Simulation summary

r²SCAN predicts that Y4SiBi2Br (I4/mmm) has a crystallographic density D_x of 6.31 g/cm^3, a decomposition energy ΔE_d (compound minus competing phases) of 70 meV/atom and a D(E_F) of 0.32 per eV per atom.
PBEsol gives K4ZnAs2 (R-3m) (under an applied pressure of 1.5 GPa) (remark: doubtful) a hole conductivity effective mass (directional harmonic mean) of 2.209 mₑ.
r2SCAN+U gives KFe4O7 (P312) a crystallographic density D_x of 3.95 g/cm^3 and a D(E_F) of 0.277 per eV per atom.
PBE gives LaPtAs (I4/mmm) an E_f of -0.95 eV per atom.
r²SCAN predicts that CuAu-ordered GaAlAs2 has a theoretical smallest direct gap of 1.538 eV.
r²SCAN predicts that Gd2Pt2BiSb (P-4m2) has a crystallographic density D_x of 11.50 g/cm^3, a decomposition energy ΔE_d (compound minus competing phases) of 2 meV/atom, a cohesive energy (E_coh) of 5.25 eV per atom and a D(E_F) of 0.00 per eV per atom.
PBE against the same structure predicts that CaNiN (P4/mmm) (compare: structure) has a GGA-PBE energy difference, this structure minus the lower one in the trial report of 32 meV/atom.
PBEsol gives LiMgRhSn (F-43m) an incompressibility of 98 GPa.
PBEsol gives CaF2 (Fm-3m) ((001) biaxial strain, ε = -1%) a hole conductivity effective mass (directional harmonic mean) of 1.860 mₑ, a strain energy per atom of 2.036 meV/atom and a mean in-plane normal stress in the tension-positive convention of -1.913 GPa.
PBE gives NaI (Fm-3m) an incompressibility of 15 GPa. Measurements on it find a bulk modulus of 15.1 GPa (NaCl structure, 298 K, adiabatic).
r2SCAN+rVV10 gives Rb2PtI5 (P4/mmm) a crystallographic density D_x of 4.96 g/cm^3, a decomposition energy ΔE_d (compound minus competing phases) of 34 meV/atom and a cohesive energy (E_coh) of 2.83 eV per atom.
r2SCAN+rVV10 gives Rb5Na3Te4 (Pm) a ground-state exciton binding energy including lattice screening of 0.0996 eV, a radius of the lowest excitonic state with phonon screening of 11.4 angstrom, a 90th-percentile phonon energy weighted by contribution to ionic screening of 21 meV, a relative lowering of the ground-state exciton binding energy by lattice polarization of 42 % and a direct exciton binding energy relative to the highest polar optical phonon energy of 4.63.
r²SCAN gives La2Pd6Ge (Fm-3m) a cell volume per atom of 19.3 Å³ per atom.
PET-OMat-S (machine-learned potential) predicts that VWSi (F-43m) has a frequency of the lowest Γ-point optical mode (negative values denote imaginary frequencies) of 171.2 cm⁻¹.
PBEsol gives CdZrO3 (R-3) a crystallographic density D_x of 6.337 g/cm^3, an average nearest-neighbour interatomic distance of 2.085 angstrom, a cell parameter a of 5.545 angstrom, a length of lattice vector c of 14.86 angstrom and a mean Zr-site bond distance (CN = 6) of 2.109 angstrom.
r²SCAN gives KNa2Mg2Sb4 (P4/nmm) an E_f of -0.51 eV per atom.
r²SCAN predicts that Ce3Y2O9 (C2) (spin-paired calculation) has an E_f of -3.74 eV per atom.
PBE predicts that the (11-20) face of Lu2PBi (R-3m) (8.0-Å-thick slab) has an E_vac − E_F of 3.91 eV.
r²SCAN predicts that Li2BeH4 (Fd-3m) has a crystallographic density D_x of 0.35 g/cm^3 and a cohesive energy (E_coh) of 2.54 eV per atom.
r²SCAN gives Eu2Os3B5 (C2) a net spin moment of 0.00 μ_B/atom.
PET-OMat-S (machine-learned potential) gives Al2TaRu3 (P4/mmm) an arithmetic mean of the Voigt and Reuss shear moduli of 112.3 GPa, an E_Hill of 286.1 GPa, a C11 of 372.0 GPa, a C12 of 146.9 GPa, a C13 of 119.0 GPa and a C33 of 385.1 GPa.
LDA gives half-Heusler HfPtSn a static ε_r of 19.6.
PBE gives Co5H (I4/m) a net spin moment of 1.29 μ_B/atom.
HSE06 with spin-orbit coupling gives Rb2CuAuBr6 (I4/mmm) a difference between the direct and fundamental band gaps (HSE06+SOC) of 0.07 eV and a HSE06 band gap reduction due to spin-orbit coupling of -0.03 eV.